Simulation summary

r2SCAN predicts that Sr2AgGe2Si (Fmmm) has a reflectance at 450 nm of 47 %, a reflectance at 550 nm of 43 %, a reflectance at 633 nm of 40 % and a reflectance at 650 nm of 39 %.